DFT results

At the DFT-LDA level, Ba₂PdO₃ (space group Immm) shows a unit cell volume (Z = 2) of 199.8 Å³.
According to r2SCAN+rVV10, CsPb (space group I4₁/acd) has a unit cell volume of 2995 Å³, a number of atoms in the cell of 64 and a volume per atom of 46.80 Å³.
At the PET-OMat-S (machine-learned potential) level, aluminium diboride (AlB₂) (space group P6/mmm) shows a unit cell volume of 25.67 Å³ and a number of formula units Z of 1.
According to r²SCAN, CrCo₄ (space group I4/m) (remark: doubtful) has a unit cell volume of 111.7 Å³ and a number of atoms in the cell of 10.